Simulation summary

Task: estimate the r²SCAN+U result for KLaFeAmO6 (space group F-43m).
Answer: magnetization 0.78 T

Q: What does DFT-r2SCAN give for KAgGaF6 (space group C2)?
A: The magnetization is 0.079 T.

Q: What does DFT-r2SCAN give for Fe3RhPd4 (space group Pmma)?
A: The magnetization is 1.23 T and the spin polarization at the Fermi level is -45 %.

Q: What does r²SCAN+U give for Sr7CaCoFe7O24 (space group R3m)?
A: The magnetization is 0.75 T and the spin polarization at the Fermi level is 80 %.

Q: What does DFT-r2SCAN give for TiCoIn (space group P-62m)?
A: The magnetization is 0.034 T and the spin polarization at the Fermi level is 9 %.

Task: estimate the DFT-r2SCAN result for Rb2PuF6 (space group P-3m1).
Answer: magnetization 0.28 T

Task: estimate the DFT-r2SCAN result for Na2LiMnAs2 (space group Ibam).
Answer: magnetization 0.38 T and spin polarization at the Fermi level 100 %

Task: estimate the DFT-r2SCAN result for Hf3Fe8In (space group R3m).
Answer: magnetization 1.05 T and spin polarization at the Fermi level -26 %

Task: estimate the r²SCAN+U+rVV10 result for PaVI6 (space group P-31m).
Answer: magnetization 0.14 T

Task: estimate the r²SCAN+U result for ZnInTiF6 (space group C2/c).
Answer: magnetization 0.078 T

Q: What does r²SCAN+U give for Cs2HgPu3O12 (space group P-1)?
A: The magnetization is 0.14 T.

Q: What does DFT-r2SCAN give for Y2Sc4Ga3C3 (space group C2/c)?
A: The magnetization is 0.058 T and the spin polarization at the Fermi level is -31 %.

Task: estimate the DFT-r2SCAN result for FeNi14Sb (space group P4/mmm).
Answer: magnetization 0.77 T and spin polarization at the Fermi level -73 %

Task: estimate the r²SCAN+U result for CoSb2O6 (space group P321).
Answer: magnetization 0.12 T

Task: estimate the r²SCAN+U result for Rb2KWF6 (space group Fm-3m).
Answer: magnetization 0.19 T

In experiments on ZrFe2 (cubic Laves, Fd-3m), the saturation moment per atom is 1.04 μB (polycrystal, 4.2 K, saturation magnetization).
Q: What does DFT-r2SCAN give for C36 ZrFe2?
A: The magnetization is 0.94 T and the spin polarization at the Fermi level is 10 %.

Q: What does r²SCAN+rVV10 give for C22H28MnN6O10S2 (space group P-1)?
A: The magnetization is 0.088 T.

Q: What does DFT-r2SCAN give for Yb3TaO6 (space group C2/m)?
A: The magnetization is 0.088 T and the spin polarization at the Fermi level is -100 %.

Q: What does DFT-r2SCAN give for La2Zn3In (space group Fmmm)?
A: The magnetization is 0.045 T and the spin polarization at the Fermi level is 15 %.

Task: estimate the DFT-r2SCAN result for La4SnSi (space group P21/m).
Answer: magnetization 0.010 T

Q: What does r²SCAN+rVV10 give for IrO(Se2O5)(SeO3) (space group Cc)?
A: The magnetization is 0.065 T.

Task: estimate the DFT-r2SCAN result for Fe2Co2Ni5 (space group C2/m).
Answer: magnetization 1.56 T and spin polarization at the Fermi level -65 %

Task: estimate the r²SCAN+rVV10 result for Ba2BiMnTe5 (space group Cmc21).
Answer: magnetization 0.15 T and spin polarization at the Fermi level 100 %

Task: estimate the r²SCAN+rVV10 result for CrTe2F (space group R-3m).
Answer: magnetization 0.33 T and spin polarization at the Fermi level 64 %